| Formula | Symmetry | Theory | Result |
|---|---|---|---|
| Y₁₂Cu₆Bi | Im-3, cubic | DFT (r2SCAN) | conventional cell volume 980.4 Å³; number of atoms in the cell 38; volume per atom 25.80 Å³ |
| Sc₂Zr₅O₁₃ | R3, rhombohedral | DFT (r2SCAN) | unit-cell volume (hexagonal axes, 120 atoms) 1372 Å³ |
| Sr10Ca2Al14O32Te | I-4 | DFT (r2SCAN) | cell volume 1861 Å³; number of atoms in the cell 118 |
| SbGaS₃ | R3c, rhombohedral | WC | volume of the unit cell (hexagonal axes) 657.6 Å³; number of atoms in the cell 30; volume per atom 21.92 Å³ |
| HfNiAl | P-62m, hexagonal | LAK | unit cell volume 142.7 Å³; number of formula units Z 3 |
| SbS2 | C2/m | BEEF-vdW | unit cell volume 626.2 Å³; number of formula units Z 8 |
| stannite copper cadmium germanium sulfide | - | DFT (r2SCAN) | cell volume (16 atoms) 316.3 Å³ |
| InCu₃O₂ | R-3m, rhombohedral | DFT-PBEsol | volume of the unit cell (hexagonal axes) 276.5 Å³; number of atoms in the cell 18; volume per atom 15.36 Å³ |
| Li₅Al₂ | C2/c, monoclinic | DFT-PBEsol | unit cell volume 473.2 Å³; number of atoms in the cell 28; volume per atom 16.90 Å³ |
| Ga3AlN3As | P3m1 | PET-OMat-S (machine-learned potential) | conventional cell volume 112.3 Å³; number of atoms in the cell 8; volume per atom 14.04 Å³ |
| SrPbRu₂O₆ | Fm-3m, cubic | PET-OMat-S (machine-learned potential) | volume of the unit cell 504.7 Å³; number of formula units Z 4; volume per atom 12.62 Å³ |
| zinc-blende ZnO | - | r2SCANh | cell volume 93.84 Å³; number of atoms in the cell 8 |